Computed values

With r2SCAN, we obtain for Zr3AlC (Cmcm) a stiffness coefficient c44 of 95.9 GPa, a stiffness coefficient c55 of 97.5 GPa and a stiffness coefficient c66 of 112 GPa. With r2SCAN+rVV10, we obtain for SrCuSb (P-6m2) a stiffness coefficient c11 of 128 GPa, a stiffness coefficient c12 of 44.0 GPa, a stiffness coefficient c13 of 21.4 GPa, a stiffness coefficient c33 of 88.7 GPa and a stiffness coefficient c44 of 27.7 GPa. With r2SCAN+U, we obtain for CuCoO3 (R-3) a stiffness coefficient c15 of 1.2 GPa. Calculations on Hf2CuAu (P4mm) with r2SCAN yield a stiffness coefficient c11 of 196 GPa, a stiffness coefficient c12 of 107 GPa, a stiffness coefficient c13 of 120 GPa, a stiffness coefficient c33 of 211 GPa, a stiffness coefficient c44 of 72.8 GPa and a stiffness coefficient c66 of 84.8 GPa.